According to r²SCAN, monoclinic Sr2CuAsN (P21/m) has a C46 of 0.3 GPa.
At the r²SCAN level, rhombohedral Y(HCO2)3 (R3m) shows a largest linear electro-optic coefficient of 3.10 pm/V, a largest EO figure of merit n³r of 15.8 pm/V and a max. EO figure of merit n³r/ε_r (ε_r parallel to the field) of 2.06 pm/V.
At the r2SCAN+U+rVV10 level, monoclinic C2H10MoN2O10S2 (C2/c) shows an E_hull of 103 meV/atom and a density of 2.61 g/cm3.
At the RPBE level, a (0001)-oriented surface of rhombohedral Ni3Cu2 (R-3m) shows an energy of hydrogen adsorption with the revised Perdew–Burke–Ernzerhof (RPBE) functional of -0.11 eV, a ΔE_ads(OH) at the RPBE level of 0.48 eV and a ΔE_H* − ΔE_OH* from RPBE of -0.59 eV.
At the r²SCAN level, orthorhombic Rh2Si (Pnma) shows an atomic volume of 13.1 Å³ per atom.
According to r²SCAN, tetragonal NiPd2Zn (I4/mmm) has a spontaneous magnetization of 0.23 T and a Fermi-level spin polarization of -75 %.
According to DFT-LDA, tetragonal Mo2IrSi3 (P4/mmm) has an enthalpy of formation of -0.32 eV atom⁻¹.
According to r²SCAN, monoclinic Y2Cu7In3 (P2/m) has a CIELAB lightness of 74, a CIE a* of 9, a color parameter b* of -1 and a C*_ab of 9.
At the r²SCAN level, tetragonal ScAg2Si2 (I4/mmm) shows a 400–700 nm absorption cross section per volume of a sphere in water in the small-particle limit of 16 μm²/μm³ and a 700–1350 nm absorption cross section per volume of a sphere in water in the small-particle limit of 6.4 μm²/μm³.
According to r2SCAN+rVV10, cubic K2CuInCl6 (Fm-3m) has an E_hull of 36 meV/atom, a cohesive energy (E_coh) of 3.28 eV atom⁻¹ and a density of 3.15 g/cm3.
According to r2SCAN+rVV10, hexagonal Y8PtS3 (P63mc) has a total spin moment M_spin with spin–orbit coupling (SOC) of 0.33 μB per formula unit.
At the r²SCAN level, tetragonal K4InPu3O12 (I4/mmm) shows an E_hull of 43 meV/atom, a cohesive energy (E_coh) of 4.96 eV atom⁻¹, a density of 6.60 g/cm3 and an energy of formation including the spin-orbit interaction of -2.545 eV atom⁻¹.
At the r²SCAN level, hexagonal Ba3As2Sb (P-62m) (biaxially strained by -3.6% in the (10-10) plane) shows a computed minimum direct band gap of 0.715 eV.
At the HSE level, Cd_Ga (site 1 of 3) in trigonal ordered Ga0.5Al0.5As (P3m1) (substituted fraction x = 1/12) shows a computed energy of the lowest unoccupied state relative to the highest occupied state of 0.000 eV.
According to r²SCAN, orthorhombic LaErO3 (Pnma) has an optical permittivity ε_opt of 4.26, an index of refraction of 2.07, a refractive index anisotropy (Δn) of 0.057, a sub-bandgap reflectance of 0.121 and an electronic polarizability of 9.27 Å³ per formula unit.
According to r²SCAN, ScIr5Ga4 (P4/mmm) has a computed E_g of 0.00 eV.
At the DFT-LDA level, tetragonal AuAlSe2 (I-42d) (remark: doubtful: the gap is so narrow that the bands may be crossed or inverted) shows a computed E_g of 0.06 eV.
According to r²SCAN, orthorhombic VMnCoIr (Pmmm) has a mean net atomic charge of V from Bader analysis of 1.16 e, a mean net atomic charge of Mn from Bader analysis of 0.70 e, a mean net atomic charge of Co from Bader analysis of -0.33 e and a mean net atomic charge of Ir from Bader analysis of -1.52 e.
Experimentally, TiO2 (TiO2 (B), C2/m) has a band gap of 3.0 eV (n-type). According to DD-r2SCANH, Se_O (site 2 of 4) in TiO2(B) (C2/m) (substituted fraction x = 1/24) has a computed width of the largest electronic gap close to E_F of 2.597 eV and a computed energy of the lowest unoccupied state relative to the highest occupied state of 2.597 eV.
At the r2SCAN+rVV10 level, monoclinic PdIrSe4 (P2/m) shows a C46 of -6.2 GPa.
According to r²SCAN, tetragonal Mg2As (I4/mmm) has a number of interstitial electrons per formula unit of 0.56.
At the r²SCAN level, orthorhombic AgAu6Ga2 (Amm2) shows a plasma frequency of 5.84 eV, an rms Fermi velocity ⟨v_F²⟩^(1/2) of 8.90 ×10⁵ m/s, a ρ·λ of 14.0 ×10⁻¹⁶ Ω m², a minimum unscreened plasma frequency of 5.62 eV, a maximum plasma frequency of 6.08 eV and a ρ_0λ along the best axis of 12.8 ×10⁻¹⁶ Ω m².
At the r²SCAN level, tetragonal Cr2Be (I4/mcm) shows a site magnetic moment (max.) of 2.67 μB, a spontaneous magnetization of 0.00 T, a magnitude of the spin polarization at the Fermi level of 0.00 % and a FM stabilisation energy against the most favourable competing order of -171 meV per magnetic atom.
According to HSE, monoclinic RbCeSiS4 (P21) has a computed E_g of 3.58 eV.